First-principles data

When monoclinic La2Pt2Cu in C2/m is calculated with DFT-r2SCAN, the unscreened Drude plasma energy is 2.98 eV, the lowest principal unscreened plasma frequency is 2.57 eV, the first (lowest) plasmon energy is 11.12 eV, the −Re(ε)/Im(ε) at a wavelength of 633 nm is 0.01, the solar absorptance at zero transmittance is 45 % and the luminous transmittance of a 10 nm thick film is 31 %.